Simulation summary

With r2SCAN+U, we obtain for the (10-12) surface of SrZnNiF6 (P-31c) (ending in 2 F over 2 F and ZnNi) an outer atoms move out from slab middle (F) of -0.05 Å.

With r²SCAN, we obtain for trigonal TiNb4Mo (P-3m1, No. 164) a plasma frequency of 6.07 eV, a rms Fermi velocity of 4.36 ×10⁵ m/s, a resistivity times mean free path of 6.41 ×10⁻¹⁶ Ω m², a lowest plasma frequency of 6.06 eV, a highest plasma frequency of 6.10 eV and a resistivity times mean free path along best axis of 6.39 ×10⁻¹⁶ Ω m².

Calculations on orthorhombic LiScSiO4 (Pnma, No. 62) with HSE06 yield a net moment of 0.00 μB per atom.

Calculations on orthorhombic LaCm3O4Cl4 (Amm2, No. 38) with r²SCAN yield a nearest neighbours (Cm–O) of 2.31 Å, a nearest neighbours (La–O) of 2.37 Å, a nearest neighbours (La–Cl) of 3.11 Å and a nearest neighbours (Cm–Cl) of 3.12 Å.

Calculations on CoC6N6H3 (P-31m) with r2SCAN+rVV10 yield a volume of 12.2 Å³ per atom.

Calculations on orthorhombic PdPt2P (Cmcm, No. 63) with r²SCAN yield a states at the Fermi level of 0.30 per eV per atom.

With r²SCAN, we obtain for Li2PbZrF8 (I-4) an energy of formation of -3.40 eV per atom.

With PET-OMat-S (machine-learned potential), we obtain for tetragonal Ca2Cu3AlPb4 (P-4m2, No. 115) a volume of 24.2 Å³ per atom.

With r²SCAN, we obtain for tetragonal MnFe3Al4 (P4/mmm, No. 123) a shear modulus of 72 GPa and a Young's modulus of 182 GPa.

With r²SCAN, we obtain for tetragonal Sr2NiRh4As3 (P-4m2, No. 115) a bulk modulus of 126 GPa.

With r²SCAN, we obtain for orthorhombic Ti2TaB4 (Immm, No. 71) an elastic constant (C44) of 234 GPa, an elastic constant (C55) of 233 GPa and an elastic constant (C66) of 275 GPa.

With BSE on r2SCAN, we obtain for triclinic LiMoS2 (P-1, No. 2) a linear dichroism of the S K edge of 0.40 Mb and a depth of the S K edge's first peak under the conduction band by the Bethe-Salpeter equation of 0.4 eV.

With r2SCAN+rVV10, we obtain for the (21-31) surface plane of rhombohedral Ta6Nb (R-3, No. 148) a work function of 4.91 eV.

With r2SCAN+rVV10, we obtain for a film of Pd(001) on Ti-ended PbTiO3(100) (tetragonal perovskite type) (remark: this method failed a lab check: a work of adhesion's change between two substrates) a work of separation of 1.43 J/m², a work of adhesion (at most twice the metal's surface energy) of 1.43 J/m² and a contact angle of 109 degrees.

With r2SCAN+U, we obtain for the (100) surface plane of orthorhombic BaPr2NiO5 (Immm, No. 71) (outermost layer BaPr2NiO5, subsurface BaPr2NiO5) an outer atoms move out from slab middle (Pr) of -0.03 Å, an outer atoms move out from slab middle (Ba) of -0.45 Å and an outer atoms move out from slab middle (Ni) of -0.05 Å.

Calculations on orthorhombic Zr2(PO4)3 (Pbcn, No. 60) with HSE06 yield a sizes of the largest moments within atomic spheres (O) of 0.11 μB.

Calculations on the Vac_Si defect in monoclinic Ca4SiN4 (P21/c, No. 14) with r2SCAN with HSE06 band edges yield a unpaired electrons (charge +4) of 0.00, a unpaired electrons (charge +3) of 1, a unpaired electrons (charge +2) of 0.00, a unpaired electrons (charge +1) of 1 and a unpaired electrons (charge -1) of 1.

Calculations on tetragonal Cs4PuF10 (I4/m, No. 87) with HSE06 yield a calculated band gap of 0.00 eV.

With r2SCAN+U, we obtain for β-CoSO4 a net moment of 0.00 μB per atom.

Calculations on Ag3HfCl8 (C222) with r2SCAN+rVV10 yield an electrons per atom (filled shells, Ag 4d) of 9.8, a band centre from the Fermi level (filled shells, Ag 4d) of -2.53 eV, an electrons per atom (filled shells, Hf 5d) of 2.4, an electrons per atom (filled shells, Cl 3p) of 5.4 and a band centre from the Fermi level (filled shells, Cl 3p) of -2.97 eV.

Calculations on CaNbO3 (R-3c) with AM05 yield a density of states within about 0.4 eV of the Fermi level of 0.324 states/eV per atom.

Calculations on amorphous Fe78P22 with r²SCAN (remark: a learned potential made the glass) yield a density of 7.09 g/cm³.

Calculations on trigonal ZrW2O8 (wavelength: 213, thickness: 1000, diameter: 30, bias: 2, gap: HSE06, bands: semilocal) with AMSET (on r2SCAN's bands) yield a mobility of electrons in the photodiode of 28.1 cm²/(V s) and a mobility of holes in the photodiode of 1.8 cm²/(V s).

Calculations on orthorhombic LiVSiO4 (Cmcm, No. 63) with r2SCAN+U yield a calculated band gap of 1.69 eV.